First-principles data

We ran r²SCAN+rVV10 on Mg3In2S6 [R3, #146] and found that its effective mass of conduction electrons within the a–b plane is 0.28 m0 and its c-axis electron effective mass is 0.33 m0.

When Mo4CoP [I422, #97] (same cell size and shape as Ta4CoP) is calculated with TM, the electronic DOS in a window of about ±0.2 eV centered on the Fermi energy is 1.121 states/eV per atom.

We ran r²SCAN on AcPd4Cd [F-43m, #216] and found that its E_form is -0.6 eV per atom.

We ran r²SCAN on Y2ScInN [P4/mmm, #123] and found that its plasma energy is 2.99 eV, its vF,rms is 3.92 ×10⁵ m/s, its resistivity–mean free path product (ρλ) is 21.7 ×10⁻¹⁶ Ω m², its minimum plasma frequency is 2.95 eV, its highest plasma frequency ωp in any direction is 3.01 eV and its ρλ product along the best axis is 21.5 ×10⁻¹⁶ Ω m².

When the Sc2Se3 (0 1 0) surface [C2/c, #15] (terminated by ScSe2 over Sc2Se2, from the bulk band edges) is calculated with r²SCAN, the conduction band minimum below the vacuum level is 4.6 eV.

We ran r²SCAN on CoBe6 [R-3, #148] and found that its crystal density is 3.21 g cm⁻³, its formation energy ΔEcp relative to the most competing phases is 96 meV atom⁻¹, its E_coh is 3.97 eV per atom and its Fermi-level density of states is 0.25 per eV per atom.

We ran a calculation of effective masses (r²SCAN on HSE06's structure, without spin-orbit coupling) on GeSe2 [I-42d, #122] and found that its electron DOS mass is 1.37 m0, its hole density-of-states effective mass is 0.89 m0, its average hole effective mass is 0.87 m0, its minimum energy separation to the next conduction band for states near the CBM is 0.00 eV, its effective electron mass mn* in the direction of lowest mass is 0.72 m0 and its m*e along the heaviest axis is 1.10 m0.

We ran r²SCAN+rVV10 on As2Se5 [Fdd2, #43] and found that its ∂Eg/∂p is -47.7 meV/GPa, its theoretical band gap volume deformation potential is 0.44 eV, its theoretical dE_g^dir/d ln V is -0.21 eV and its bulk modulus under hydrostatic loading is 9.3 GPa.